First-principles data

crystal	space group	functional	remark	result
a-Hf-Zr-O (cation ratio Hf:Zr = 56:44)	-	r2SCAN+rVV10	a learned potential made the glass	electronic dielectric constant 4.54; static dielectric constant (electronic + ionic) 23.8
GaAl6P7	R3m	r2SCAN	-	lowest zone-centre optic mode frequency (negative when imaginary) 54.57 cm^-1; lattice thermal conductivity at 300 K, averaged over x, y and z 55.09 W m-1 K-1; κ_lat ⊥ c at 300 K 66.19 W m-1 K-1; κ_L along the c axis at 300 K 32.87 W m-1 K-1; lattice thermal conductivity (κ_xx + κ_yy + κ_zz)/3 at 300 K with one isotope per element 55.64 W m-1 K-1
IrBaSi	No. 129	r2SCAN+rVV10	-	logarithmic derivative of the magnetic moment with respect to volume -2.46; bulk modulus 26.1 GPa
Rb3Y2ScTe6	C2/m	r2SCAN+rVV10	-	mean Bader effective charge Q_B of Rb 0.77 e; mean Bader effective charge Q_B of Y 1.88 e; mean Bader effective charge Q_B of Sc 1.74 e; mean Bader effective charge Q_B of Te -1.30 e